Task: estimate the r2SCAN meta-GGA result for TiWTaAl in F-43m, no. 216.
Answer: softest optical mode frequency at q = 0 (negative if unstable) 140.4 cm^-1

Task: estimate the GGA-PBEsol result for TaWC in P3m1, no. 156.
Answer: softest optical mode frequency at q = 0 (negative if unstable) 145.7 cm^-1

Q: What does r2SCAN meta-GGA give for SrSiF6 in Cmc21, no. 36?
A: The D_calc is 3.68 g/cc, the decomposition energy (negative if stable) is 16 meV atom⁻¹ and the crystal binding energy relative to isolated atoms is 5.26 eV/atom.

Task: estimate the PET-OMat-S (machine-learned potential) result for Ba2CoWO6 in Fm-3m, no. 225 (under biaxial strain of -1.5% in the (001) plane).
Answer: strain energy per atom 2.745 meV atom⁻¹ and mean in-plane normal stress in the tension-positive convention -2.200 GPa

Q: What does GGA-PBEsol give for B2 AgCd (-1.2% uniaxial deformation along [111])?
A: The mean density of states in a window of roughly ±0.2 eV centred on E_F is 0.245 states/eV per atom, the Fermi-surface average of v_F is 15.57 10⁵ m/s, the free-carrier plasma energy averaged over all directions is 9.222 eV, the bare in-plane plasma frequency ω_p,ab is 9.187 eV, the bare c-axis plasma frequency ω_p,c is 9.291 eV and the ⟨ρλ⟩ (orientational average) is 8.925 10⁻¹⁶ Ω m².

Q: What does r2SCAN meta-GGA give for RuBe3 in Pmmn?
A: The net magnetization is 0.00 μB/atom.

Task: estimate the PW91 result for beta-LiAl.
Answer: cell volume per atom 16.1 A^3/atom

Q: What does HSEsol give for MgZn2BeTe4 in P-42m, no. 111?
A: The cell volume per atom is 27.6 A^3/atom.

Q: What does r2SCAN+rVV10 give for face-centered cubic Rh?
A: The mean density of states in a window of roughly ±0.2 eV centred on E_F is 1.228 states/eV per atom and the Fermi-surface average of v_F is 6.427 10⁵ m/s.

Task: estimate the GGA-PBE result for BaBeAs2 in Imm2, no. 44.
Answer: E_f -0.68 eV/atom

Q: What does r2SCAN meta-GGA give for ZrCl in R-3m, no. 166?
A: The lowest Drude plasma frequency in any crystal direction is 0.10 eV, the largest principal plasma frequency is 1.18 eV, the rms Fermi velocity is 1.85 10⁵ m/s, the ρλ is 111.5 10⁻¹⁶ Ω m², the resistivity × electron MFP, best axis is 75.0 10⁻¹⁶ Ω m² and the spin polarization of the current (negative for minority spin) is 0.0 %.

Q: What does r2SCAN+rVV10 give for SiCl2 in Pnma, no. 62?
A: The D_calc is 1.94 g/cc, the decomposition energy (negative if stable) is 83 meV atom⁻¹ and the crystal binding energy relative to isolated atoms is 3.65 eV/atom.